DFT-r2SCAN predicts that PaMnRbN3 (space group P2_1/m, No. 11) has an E_hull of 28 meV per atom, a cohesive energy of the solid of 5.19 eV per atom, a theoretical density of 5.87 g cm⁻³ and a formation energy per atom including spin-orbit coupling of -1.087 eV per atom.
r²SCAN+rVV10 predicts that C14H26N2O8 (space group C2, No. 5) has an E_hull of 109 meV per atom, a cohesive energy of the solid of 4.51 eV per atom and a theoretical density of 1.42 g cm⁻³.
DFT-r2SCAN gives NbCuO3F (space group P-1, No. 2) an E_hull of 27 meV per atom, a cohesive energy of the solid of 5.58 eV per atom and a theoretical density of 4.95 g cm⁻³.
r²SCAN+U+rVV10 gives PdCu3Br8 (space group C2/m, No. 12) an E_hull of 9 meV per atom and a theoretical density of 5.05 g cm⁻³.
r²SCAN+U+rVV10 predicts that CrSbBr6 (space group C2, No. 5) has an E_hull of 27 meV per atom, a theoretical density of 4.46 g cm⁻³ and a formation energy per atom including spin-orbit coupling of -0.796 eV per atom.
DFT-r2SCAN gives RhKF4 (space group C2/c, No. 15) an E_hull of 10 meV per atom, a cohesive energy of the solid of 3.90 eV per atom and a theoretical density of 4.26 g cm⁻³.
r²SCAN+rVV10 gives Cs3RbAg2As2 (space group Pm) an E_hull of 4 meV per atom, a cohesive energy of the solid of 2.44 eV per atom and a theoretical density of 5.07 g cm⁻³.
r²SCAN+rVV10 predicts that Li3VS4 (space group P-43m) has an E_hull of 33 meV per atom, a cohesive energy of the solid of 3.99 eV per atom and a theoretical density of 1.64 g cm⁻³.